PmBN2 in R-3c; r²SCAN shifted to the HSE06 gap; n_⊥c (λ = 589 nm) 2.50; RI at 589 nm (along c) 2.41
melt-quenched amorphous Zr24Al6.6Hf2.1Y2.1O65.2; r²SCAN+rVV10 (remark: a learned potential made the glass); dens. 5.311 g cm⁻³; elastic modulus 131.899 GPa; mean coordination of the cations 6.135; average bond length 2.094 Å; E_form -3.600 eV atom⁻¹
RbHgGaF6 in P312; SevenNet-0 (machine-learned potential) (remark: without LO-TO splitting); highest Γ-point phonon frequency 464 cm⁻¹
NaCo2F6 in C2/m; r²SCAN+U shifted to the HSE06 gap; direct absorption edge (α = 10 μm⁻¹) 0.47 eV